Calculated properties

- Na2CdZnBr4 (I-42m), (301) surface: DFT (r2SCAN) surface energy per unit area 0.06 J/m2
- ScRh4Zn3 (R-3m): DFT (r2SCAN) mean Bader effective charge QB of Sc 1.58 e, mean Bader effective charge QB of Rh -0.68 e, mean Bader effective charge QB of Zn 0.38 e
- alpha-SnO (P4/nmm), In on Sn's site next to In on Sn's site: hybrid DFT (HSE06) Eb (EF at the VBM, > 0 is attractive) 0.63 eV, Eb (EF at midgap, > 0 is attractive) 0.01 eV, Eb (EF at the CBM, > 0 is attractive) -0.17 eV, Eb (neutral pair from neutral constituents, > 0 is attractive) 0.63 eV
- Ti6CO2 (Pnnm), V_{C}⁰ defect, pure-element reservoirs, 36-atom supercell: DFT-PBEsol defect formation energy 1.96 eV
- BaSb2S4 (P21/c), temperature: 300 K: r²SCAN+rVV10 50% quantile of the κL-weighted phonon frequency distribution 25 cm-1, 90% quantile of the κL-weighted phonon frequency distribution 72 cm-1
- ScHf2Fe4Si4 (C2/m): DFT (r2SCAN) incompressibility 146 GPa
- PtRhNiAl3 (P4mm), +2.4% strain along [110], no Poisson relaxation: hybrid DFT (HSE06) calculated bandgap energy 0.00 eV
- Ca8CuN2 (C2/m): DFT (r2SCAN) Bader volume averaged over Ca sites 20.4 Å3, Bader volume averaged over Cu sites 47.0 Å3, Bader volume averaged over N sites 23.1 Å3